Simulation summary

We ran HSE06 on Fe4Pd6ZnAg (I4/mmm, No. 139) (remark: doubtful: the cell isn't fully relaxed) and found that its unit-cell volume is 356.2 Å³, its number of atoms in the cell is 24 and its volume per atom is 14.84 Å³.
We ran MACE-MPA-0 (machine-learned potential) on ScZnInO4 (R3m, No. 160) and found that its volume of the unit cell (hexagonal axes, Z = 3) is 275.0 Å³ and its volume per atom is 13.10 Å³.
When ferroelectric lithium metatantalate (R3c, No. 161) is calculated with AM05, the unit cell volume (hexagonal axes) is 317.7 Å³ and the number of atoms in the cell is 30.
When SnSi3Ge6 (Cm, No. 8) is calculated with r2SCAN, the unit cell volume is 460.3 Å³, the number of formula units Z is 2 and the volume per atom is 23.02 Å³.
When PbSnTe2 (Pmmn, No. 59) is calculated with PET-OMat-S (machine-learned potential), the unit cell volume (8 atoms) is 273.8 Å³.
When NbWS4 (Cm, No. 8) is calculated with rev-vdW-DF2, the cell volume V (Z = 2) is 220.7 Å³ and the volume per atom is 18.39 Å³.
We ran rSCAN on TiTaNbCo (F-43m) and found that its unit cell volume (Z = 4) is 245.2 Å³ and its volume per atom is 15.32 Å³.
We ran PET-OMat-S (machine-learned potential) on Pt2NiPdAu2Ga2 (P4mm) and found that its unit cell volume (Z = 1) is 121.9 Å³.